Calculated properties

Task: estimate the hybrid DFT (HSE06) result for Ba₂SrV₃O₉ (space group P3̄m1) (remark: doubtful; another spin order may be lower).
Answer: net moment 1.00 μB per formula unit

Q: What does r2SCAN+rVV10 give for PuBr₃Cl (space group Imma)?
A: The net moment is 0.00 μB per formula unit.

Q: What does hybrid DFT (HSE06) give for Si₃AsP₂ (space group C2/m)?
A: The magnetic moment is 0.00 μB per formula unit.

Task: estimate the DFT (r2SCAN) result for Pa₃Tc₂RhSn₃ (space group C2/m).
Answer: magnetic moment 0.00 μB per formula unit

Q: What does DFT (r2SCAN) give for LaMgNi4 (space group F-43m) (remark: the magnetic order is undecided)?
A: The total spin moment is 0.7 μB/formula unit.

Q: What does DFT (r2SCAN) give for LaAlZrO₅ (space group P1̄)?
A: The net moment is 0.00 μB per formula unit.

Q: What does DFT (r2SCAN) give for Sc₂Ir₅GaB₂ (space group P4/mbm)?
A: The net moment is 0.00 μB/formula unit.

Task: estimate the r2SCAN+U result for o-terbium manganite (remark: 4f moments left out).
Answer: net moment per formula unit 4.0 μB

Task: estimate the DFT (r2SCAN) result for MnGe4 (space group Im-3m) (remark: another spin order may be lower).
Answer: magnetic moment 3.42 μB per formula unit

Q: What does DFT (r2SCAN) give for Mn3Al6C2 (space group C2)?
A: The magnetic moment per formula unit is 0.00 μB.

Task: estimate the DFT (r2SCAN) result for Ti₃MnPd₄ (space group P4/mmm).
Answer: magnetic moment per formula unit 2.09 μB

Task: estimate the r2SCAN+rVV10 result for LuCuIn (space group P-62m).
Answer: total magnetic moment 0.00 μB per formula unit

Task: estimate the DFT-PBEsol result for ZrTi₃H₄ (space group Cmmm).
Answer: net moment 0.00 μB per formula unit

Q: What does r2SCAN+rVV10 give for ZrIrTe (space group P4/nmm)?
A: The net moment per formula unit is 0.00 μB.

Q: What does DFT (r2SCAN) give for C54 TiGe2 (space group Fddd)?
A: The net magnetic moment per formula unit is 0.00 μB.

Q: What does DFT (r2SCAN) give for ScRhH₃ (space group Pnma)?
A: The magnetic moment is 0.00 μB per formula unit.

Task: estimate the r2SCAN+rVV10 result for InTaCl₆ (space group C2/c).
Answer: total spin moment 0.00 μB/formula unit

Q: What does DFT (r2SCAN) give for Mn₂NiGe₂ (space group P6̄m2)?
A: The magnetic moment is 0.00 μB per formula unit.

Q: What does DFT (r2SCAN) give for LiPdBi (space group F4̄3m)?
A: The total magnetic moment per formula unit is 0.00 μB.

Q: What does hybrid DFT (HSE06) give for SrLaNbVO₆ (space group Pc)?
A: The magnetic moment per formula unit is 0.00 μB.

Q: What does r2SCAN+D4 give for WMoSe₄ (space group P6̄m2)?
A: The total spin moment is 0.00 μB/formula unit.

Q: What does v2-sregTM give for CuAgB2F10 (space group P4) (remark: another spin order may be lower)?
A: The net magnetic moment per formula unit is 0.94 μB.

Q: What does DFT (r2SCAN) give for DyZn (space group Pm-3m) (remark: 4f moments left out)?
A: The total magnetic moment is 0.00 μB/formula unit.

Task: estimate the DFT (r2SCAN) result for Fe9Al2Ga (space group C2/c) (remark: another spin order may be lower).
Answer: magnetic moment 21.20 μB/formula unit